Ca7SnMo8O32 (calcium tin molybdenum oxide) (space group I-4)
functional: r2SCANh
unit cell volume (Z = 2): 1252 Å³

Y-Co-Ni compound Y3Co2Ni (space group P4/mmm)
functional: r2SCAN meta-GGA
unit cell volume (6 atoms): 116.1 Å³

cubic perovskite GeI3Rb
functional: HSEsol
unit cell volume: 198.2 Å³
number of atoms in the cell: 5

CoHfSnO6 (cobalt hafnium tin oxide) (space group P4_2nm)
functional: r2SCAN+U+rVV10
unit cell volume: 198.4 Å³
number of formula units Z: 2